DFT results

formula  symmetry  functional  result
MgCdSnS3  P3m1  LDA  volume of the conventional unit cell 118.5 Å³; number of formula units Z 1; volume per atom 19.75 Å³
HfGeSiO6  P2  r2SCAN  volume of the conventional unit cell (9 atoms) 161.2 Å³
RuNiAl2  P4/mmm  LAK  volume of the conventional unit cell (Z = 1) 51.78 Å³
Y3CuO5  P1  r2SCAN  volume of the conventional unit cell (Z = 2) 268.2 Å³; volume per atom 14.90 Å³
Fe5Ni7  P4/mmm  r2SCAN  volume of the conventional unit cell (Z = 1) 132.7 Å³
ZrSiC2  R3m  SevenNet-0 (machine-learned potential)  volume of the conventional unit cell (hexagonal axes, 48 atoms) 641.0 Å³; volume per atom 13.35 Å³
Sc3InN4  Cmmm  r2SCAN  volume of the conventional unit cell 188.5 Å³; number of formula units Z 2; volume per atom 11.78 Å³
GeTaO4  Cmcm  r2SCAN  volume of the conventional unit cell (48 atoms) 637.9 Å³
Ra2TiPoO6  Fm-3m  r²SCANh  volume of the conventional unit cell (Z = 4) 603.6 Å³
MnZn2  Fd-3m  PBE  volume of the conventional unit cell 346.8 Å³; number of atoms in the cell 24; volume per atom 14.45 Å³
MgCdHg3Te5  Imm2  PET-OMAD-S (machine-learned potential)  volume of the conventional unit cell 685.7 Å³; number of formula units Z 2; volume per atom 34.28 Å³
NiAgCu4  Cm  MACE-MPA-0 (machine-learned potential)  volume of the conventional unit cell (12 atoms) 154.1 Å³; volume per atom 12.84 Å³
In2AlSb3  Cm  r2SCAN  volume of the conventional unit cell (24 atoms) 796.2 Å³
MoCo2B4  Immm  SevenNet-l3i5 (machine-learned potential)  volume of the conventional unit cell 115.9 Å³; number of formula units Z 2; volume per atom 8.277 Å³
YScGe2O7  C2  MACE-MPA-0 (machine-learned potential)  volume of the conventional unit cell (Z = 2) 297.5 Å³
CaSn2Pb  P4/mmm  PBE  volume of the conventional unit cell (4 atoms) 113.7 Å³
LaNiIrSn2  P4/nmm  r2SCAN  volume of the conventional unit cell (Z = 2) 208.3 Å³
HfPtGe  P-62m  r2SCAN  volume of the conventional unit cell (Z = 3) 152.2 Å³
ZrRuGe  Pnma  PET-OMat-S (machine-learned potential)  volume of the conventional unit cell 204.6 Å³; number of atoms in the cell 12
La3Pt3Bi4  I-43d  r2SCAN  volume of the conventional unit cell 1070 Å³; number of atoms in the cell 40
V2TeSe3  Pm  r²SCAN+rVV10  volume of the conventional unit cell 130.9 Å³; number of atoms in the cell 6; volume per atom 21.82 Å³
SrNbO3  P4/mbm  SevenNet-0 (machine-learned potential)  volume of the conventional unit cell 135.9 Å³; number of atoms in the cell 10
Zn3PI3  C2221  PBE  volume of the conventional unit cell 873.9 Å³; number of atoms in the cell 28
Co2NiCu  P4mm  PBEsol  volume of the conventional unit cell 42.40 Å³; number of formula units Z 1